Simulation summary

| Crystal | Symmetry | Functional | Result |
|---|---|---|---|
| Pd1 S8 Ta4 | P6$_3$/mmc, #194 | r²SCAN | Drude plasma energy ħΩ_p 1.76 eV; RMS Fermi velocity 2.22 ×10⁵ m/s; ρ$_{0λ}$ product 37.3 ×10⁻¹⁶ Ω m²; smallest principal plasma frequency 1.73 eV; plasma frequency along the direction where it is highest 1.80 eV; ρλ product along the best axis 35.0 ×10⁻¹⁶ Ω m² |
| Se6 Ti2 Zr1 | C2/m, #12 | r2SCAN+rVV10 | Drude plasma energy ħΩ_p 0.76 eV; RMS Fermi velocity 2.66 ×10⁵ m/s; ρ$_{0λ}$ product 253 ×10⁻¹⁶ Ω m²; smallest principal plasma frequency 0.30 eV; plasma frequency along the direction where it is highest 0.91 eV; ρλ product along the best axis 186 ×10⁻¹⁶ Ω m² |
| Ag4 Ba1 Mg8 | I4/mmm, #139 | r²SCAN | Drude plasma energy ħΩ_p 4.76 eV; RMS Fermi velocity 5.75 ×10⁵ m/s; ρ$_{0λ}$ product 13.8 ×10⁻¹⁶ Ω m²; smallest principal plasma frequency 4.67 eV; plasma frequency along the direction where it is highest 4.95 eV; ρλ product along the best axis 12.7 ×10⁻¹⁶ Ω m² |
| Au1 Ni1 Ti1 | I4mm, #107 | r²SCAN | Drude plasma energy ħΩ_p 3.85 eV; RMS Fermi velocity 4.49 ×10⁵ m/s; ρ$_{0λ}$ product 15.8 ×10⁻¹⁶ Ω m²; smallest principal plasma frequency 2.69 eV; plasma frequency along the direction where it is highest 4.31 eV; ρλ product along the best axis 13.4 ×10⁻¹⁶ Ω m² |
| Fe8 Mn1 Zr3 | R3m, #160 | r²SCAN | Drude plasma energy ħΩ_p 2.69 eV; RMS Fermi velocity 3.10 ×10⁵ m/s; ρ$_{0λ}$ product 23.3 ×10⁻¹⁶ Ω m²; smallest principal plasma frequency 2.59 eV; plasma frequency along the direction where it is highest 2.73 eV; ρλ product along the best axis 22.6 ×10⁻¹⁶ Ω m² |
| Mn3Co | P4/mmm | r²SCAN | Drude plasma energy ħΩ_p 3.67 eV; RMS Fermi velocity 3.17 ×10⁵ m/s; ρ$_{0λ}$ product 12.4 ×10⁻¹⁶ Ω m²; smallest principal plasma frequency 3.55 eV; plasma frequency along the direction where it is highest 3.73 eV; ρλ product along the best axis 12.3 ×10⁻¹⁶ Ω m² |
| Ge2 Pd1 Pt1 | Pmn2$_1$, #31 | r²SCAN | Drude plasma energy ħΩ_p 4.67 eV; RMS Fermi velocity 7.36 ×10⁵ m/s; ρ$_{0λ}$ product 17.3 ×10⁻¹⁶ Ω m²; smallest principal plasma frequency 4.45 eV; plasma frequency along the direction where it is highest 4.91 eV; ρλ product along the best axis 16.1 ×10⁻¹⁶ Ω m² |
| Au2 Pd5 Zn2 | C2/m, #12 | r²SCAN | Drude plasma energy ħΩ_p 5.06 eV; RMS Fermi velocity 6.64 ×10⁵ m/s; ρ$_{0λ}$ product 13.6 ×10⁻¹⁶ Ω m²; smallest principal plasma frequency 4.58 eV; plasma frequency along the direction where it is highest 5.59 eV; ρλ product along the best axis 11.4 ×10⁻¹⁶ Ω m² |
| Cu1 Th2 | I4/mcm, #140 | r²SCAN | Drude plasma energy ħΩ_p 4.22 eV; RMS Fermi velocity 3.94 ×10⁵ m/s; ρ$_{0λ}$ product 11.9 ×10⁻¹⁶ Ω m²; smallest principal plasma frequency 3.80 eV; plasma frequency along the direction where it is highest 4.95 eV; ρλ product along the best axis 9.44 ×10⁻¹⁶ Ω m² |
| Au3 Ca1 Mg9 | C2/m, #12 | r²SCAN | Drude plasma energy ħΩ_p 5.00 eV; RMS Fermi velocity 7.09 ×10⁵ m/s; ρ$_{0λ}$ product 15.3 ×10⁻¹⁶ Ω m²; smallest principal plasma frequency 4.78 eV; plasma frequency along the direction where it is highest 5.17 eV; ρλ product along the best axis 14.3 ×10⁻¹⁶ Ω m² |
| Al2 Fe5 Ga1 | I4/mmm, #139 | r²SCAN | Drude plasma energy ħΩ_p 4.78 eV; RMS Fermi velocity 3.96 ×10⁵ m/s; ρ$_{0λ}$ product 11.3 ×10⁻¹⁶ Ω m²; smallest principal plasma frequency 4.57 eV; plasma frequency along the direction where it is highest 4.88 eV; ρλ product along the best axis 11.1 ×10⁻¹⁶ Ω m² |
| Mg2 Zn11 | Pm$\bar{3}$, #200 | r²SCAN | Drude plasma energy ħΩ_p 4.14 eV; RMS Fermi velocity 6.88 ×10⁵ m/s; ρ$_{0λ}$ product 21.6 ×10⁻¹⁶ Ω m² |
| Ca4Pt2Au | R-3m | r²SCAN | Drude plasma energy ħΩ_p 3.32 eV; RMS Fermi velocity 5.23 ×10⁵ m/s; ρ$_{0λ}$ product 24.1 ×10⁻¹⁶ Ω m²; smallest principal plasma frequency 3.19 eV; plasma frequency along the direction where it is highest 3.38 eV; ρλ product along the best axis 23.0 ×10⁻¹⁶ Ω m² |
| Al4 Cu2 Y1 | Pnma, #62 | r²SCAN | Drude plasma energy ħΩ_p 3.63 eV; RMS Fermi velocity 5.45 ×10⁵ m/s; ρ$_{0λ}$ product 21.6 ×10⁻¹⁶ Ω m²; smallest principal plasma frequency 2.35 eV; plasma frequency along the direction where it is highest 4.63 eV; ρλ product along the best axis 13.7 ×10⁻¹⁶ Ω m² |
| Ag14 Cu1 Mg1 | Amm2, #38 | r²SCAN | Drude plasma energy ħΩ_p 7.47 eV; RMS Fermi velocity 11.8 ×10⁵ m/s; ρ$_{0λ}$ product 11.1 ×10⁻¹⁶ Ω m²; smallest principal plasma frequency 6.74 eV; plasma frequency along the direction where it is highest 7.90 eV; ρλ product along the best axis 10.0 ×10⁻¹⁶ Ω m² |
| As4 La5 Se1 | Immm, #71 | r2SCAN+rVV10 | Drude plasma energy ħΩ_p 2.90 eV; RMS Fermi velocity 6.45 ×10⁵ m/s; ρ$_{0λ}$ product 38.8 ×10⁻¹⁶ Ω m²; smallest principal plasma frequency 2.68 eV; plasma frequency along the direction where it is highest 3.10 eV; ρλ product along the best axis 33.6 ×10⁻¹⁶ Ω m² |